Simulation summary

Crystal  Symmetry  Functional  Remark  Result
AlBaHSi  P3m1  DFT-PBEsol  -  unit cell volume (4 atoms) 81.19 Å³
Ba2Ca7Se3Te6  Cm  DFT-PBEsol  -  cell volume V 1133 Å³; number of formula units Z 2; volume per atom 31.47 Å³
Ge3Ni4Si  Pm  PET-MAD-S 1.6 (machine-learned potential)  -  unit cell volume (8 atoms) 103.7 Å³
P2S  C2/m  DFT (LDA)  doubtful: it relaxed to a cell whose proportions differ from the given one's by over 8%  unit-cell volume 233.6 Å³; number of atoms in the cell 12